Q: What does r2SCAN+rVV10 with HSE06 band edges give for Sr_i in BiSr4I5 (C2/m) (in the growth limit that most favours this defect) (remark: further charges may be stable)?
A: The midgap formation energy is -0.17 eV.

Task: estimate the r2SCAN with HSE06 band edges result for V_O in aragonite CaCO3 (Pnma) (Wyckoff position 8d at (0.09, 0.03, 0.82), chemical potential limit that minimizes the defect formation energy).
Answer: midgap formation energy 1.94 eV